First-principles data

Crystal  Space group  Case  Theory  Remark  Result
(O2)Al2F7  P-1, No. 2  -  r2SCAN+rVV10  -  computed energy band gap 1.10 eV
Ba2Cd(HPO4)2(H2PO4)2  P21/c, No. 14  -  r2SCAN shifted to the HSE06 gap  -  refractive index n (λ → ∞) 1.63; high-frequency dielectric constant ε_∞ 2.64; refractive index at 589 nm 1.64; optical anisotropy Δn in the long-wavelength limit 0.035; optical anisotropy Δn (589 nm) 0.036; reciprocal dispersive power 77
Cd2SiO4  Fddd  -  DD-RSH-CAM with spin-orbit coupling  -  computed excess of the smallest direct bandgap over the fundamental bandgap at the DD-RSH-CAM level 0.10 eV
FeCo3Ni3  I4mm  -  r2SCAN  -  mean atomic volume 10.8 A^3/atom
sodium chromium oxide Na2Cr2O7  P-1, No. 2  -  r2SCAN  -  specific heat c_v at 298 K 0.777 kJ/(kg K)
Sr6Pt2Au intermetallic  P-31m, No. 162  -  r2SCAN  -  formation energy -0.66 eV per atom
TaNb14Pt intermetallic  Cmmm, No. 65  -  r2SCAN  -  mean atomic volume 17.7 A^3/atom
orthorhombic CaTiO3  Pnma, No. 62  native Ca interstitial (Ca_i)  r2SCAN with HSE06 band edges  By its imaginary polar vibration the perfect crystal would distort at 0 K, and these numbers are for the undistorted form  (+2/+1) double donor level above the valence band 3.92 eV; (+2/+1) double donor level below the conduction band 0.00 eV; (+1/0) donor level above the valence band 3.92 eV; (+1/0) donor level below the conduction band 0.00 eV
cubic LaAlO3(110)/tetragonal InGaSb2(100) [zincblende (110)] interface  -  -  r2SCAN+rVV10  -  interfacial work of separation 0.644 J/m^2; shortest interatomic distance across the interface 1.90 Å; interface dipole potential step ΔV -0.274 eV
sodium strontium chromium fluoride NaSrCrF6  P21/c, No. 14  -  r2SCAN+U  -  elastic constant C46 -4.1 GPa
MnNi2Al3 intermetallic  P4/mmm, No. 123  -  r2SCAN  -  formation energy -0.57 eV per atom
Y2RuAg intermetallic  P4/mmm, No. 123  -  r2SCAN  -  maximum ρλ over the transport axes 13.1 ×10⁻¹⁶ Ω m²
cubic BP  -  -  r2SCAN  -  thermal expansion contribution to the band gap temperature coefficient at 300 K 0.01 meV/K; implicit (lattice dilation) part of the zero-point bandgap correction 12 meV; lattice-expansion term of the band-gap renormalisation at 300 K 14 meV
Co4Ni intermetallic  P63/mmc, No. 194  -  r2SCAN  -  mean atomic volume 10.6 A^3/atom
SrRh2Bi2 intermetallic  P21/m, No. 11  -  r2SCAN  -  maximum ρλ over the transport axes 45.6 ×10⁻¹⁶ Ω m²
La6CoRuSn2 intermetallic  I4/mmm, No. 139  -  r2SCAN  -  mean atomic volume 30.7 A^3/atom